Crystal; Space group; Method; Result
MgSc2Zn; Cmmm; r2SCAN; "volume of the unit cell 167.6 Å³; number of atoms in the cell 8"
rock-salt ZrN; Fm-3m; PBEsol; "volume of the unit cell (Z = 4) 94.30 Å³; volume per atom 11.79 Å³"
tetragonal Sc2RhNi intermetallic; P4/mmm, #123; r2SCAN; "volume of the unit cell 64.34 Å³; number of atoms in the cell 4"
monoclinic HgCd2Te3 (mercury cadmium telluride); Cc, #9; HSE06; volume of the unit cell (Z = 4) 848.2 Å³